compound & symmetry & case & theory & remark & result \\
\hline
rhombohedral Pt$_2$Mo$_3$Fe$_3$ & R32, No. 155 & - & DFT-r2SCAN & doubtful: it relaxed to a cell whose proportions differ from the given one's by over 8% & lowest optical phonon at the zone centre (negative if imaginary) 81.89 cm⁻¹ \\
tetragonal Cd$_2$Rb$_2$F$_4$BrCl & I4mm, No. 107 & P = 0.5 GPa & DFT-r2SCAN & - & lowest optical phonon at the zone centre (negative if imaginary) 58.87 cm⁻¹; mean electronic relative permittivity 2.465; long-wavelength refractive index (mean over directions) 1.570; birefringence (extraordinary less ordinary index) 0.054 \\
tetragonal MgRb$_2$SiS$_4$ & I$\bar{4}$2m, No. 121 & - & DFT-PBEsol & - & lowest optical phonon at the zone centre (negative if imaginary) 56.14 cm⁻¹; mean electronic relative permittivity 4.154; long-wavelength refractive index (mean over directions) 2.038; birefringence (extraordinary less ordinary index) 0.101 \\
orthorhombic BeMg$_4$Se$_2$Te$_3$ & Imm2, No. 44 & - & HSEsol & - & lowest optical phonon at the zone centre (negative if imaginary) 37.08 cm⁻¹ \\
In5Ga2P7 & I-4m2 & on the lattice of In5Ga2As7 & DFT-PBEsol & - & lowest optical phonon at the zone centre (negative if imaginary) 43.13 cm⁻¹ \\
HfAl5 & Cmmm & +2% uniaxial strain along [001], other dimensions held & DFT-PBEsol & - & lowest optical phonon at the zone centre (negative if imaginary) 149.9 cm⁻¹ \\
orthorhombic Y$_4$SbS$_3$ & Cmmm, No. 65 & - & DFT-PBEsol & - & lowest optical phonon at the zone centre (negative if imaginary) 86.26 cm⁻¹; electron-phonon coupling constant λ 0.420; electrons' mean free path at 300 K 5.412 nm \\
cubic InAuZr & F$\bar{4}$3m, No. 216 & - & HSEsol & - & lowest optical phonon at the zone centre (negative if imaginary) 161.5 cm⁻¹ \\